- rhombohedral HgSiO3 (R-3c, no. 167): PBEsol conventional cell volume (hexagonal axes, Z = 6) 288.1 Å³
- orthorhombic Pb4SSeTe2 (Pmmm, no. 47): GFN1-xTB (tight binding) conventional cell volume 221.4 Å³, number of formula units Z 1
- La2Cu (I4/mcm): HSE06 conventional cell volume (Z = 4) 354.7 Å³
- rhombohedral LiSnS2 (R-3m, no. 166): r2SCAN+D3(BJ)-ATM conventional cell volume (hexagonal axes) 228.9 Å³, number of formula units Z 3
- CrB2 (R-3m): PBEsol conventional cell volume (hexagonal axes) 138.0 Å³, number of formula units Z 6
- cubic niobium carbide: revPBE conventional cell volume (8 atoms) 91.42 Å³
- tetragonal Am3Ga4Al5 (P4/mmm, no. 123): PBE conventional cell volume 237.7 Å³, number of formula units Z 1
- orthorhombic MgBe3Te4 (Pmn21, no. 31): r²SCAN conventional cell volume (Z = 2) 403.0 Å³, volume per atom 25.19 Å³
- orthorhombic HfSn3O8 (C222, no. 21): PBEsol conventional cell volume (Z = 2) 331.9 Å³
- NaSr2LaS4 (P2/m): PET-OMAD-S (machine-learned potential) conventional cell volume 205.7 Å³, number of formula units Z 1
- cubic BaFeO3: LDA conventional cell volume (Z = 1) 57.38 Å³, volume per atom 11.48 Å³
- monoclinic In3AlS6 (Cm, no. 8): r2SCAN+D4 conventional cell volume 451.9 Å³, number of formula units Z 2, volume per atom 22.59 Å³
- cubic Ce3In (Pm-3m, no. 221): PBEsol conventional cell volume 103.5 Å³, number of formula units Z 1
- cubic WAu3 (Fm-3m, no. 225): EAM (force field) conventional cell volume (16 atoms) 278.7 Å³, volume per atom 17.42 Å³
- hexagonal MgPd2Ag3 (P6/mmm, no. 191): PET-OMat-S (machine-learned potential) conventional cell volume 114.7 Å³, number of formula units Z 1, volume per atom 19.11 Å³
- tetragonal Hf3O4H4 (I4/mmm, no. 139): r²SCAN conventional cell volume 189.4 Å³, number of formula units Z 2